crystal, symmetry, system, functional, remark, result
La4IrSn, #15, -, DFT (r2SCAN), -, d_NN(La–Ir) 2.77 Å; d_NN(La–Sn) 3.38 Å
Ni2TiIn, #123, -, DFT (r2SCAN), -, "resistivity × MFP, worst axis 24.1 ×10⁻¹⁶ Ω m²"
Mg2Si2AsP3, C2, Mg vacancy, DD-RSH-CAM, further charges may be stable, transition level ε(-/2-) measured from the VBM 1.06 eV; transition level ε(-/2-) measured down from the CBM 1.03 eV
Na3Tm2InSe6, #12, Na_Tm, hybrid DFT (HSE06), 4f levels left out, transition level ε(0/2-) measured from the VBM 0.53 eV; transition level ε(0/2-) measured down from the CBM 1.68 eV